{"formula": "Li₃La₂(BO₃)₃", "sg": "P2₁/c", "case": "H interstitial", "xc": "derived from HSE06, and from the study of a defect (r²SCAN, against HSE06's band edges)", "ΔEf(H⁺) for EF at the donor level of hydrogen [eV]": 2.00}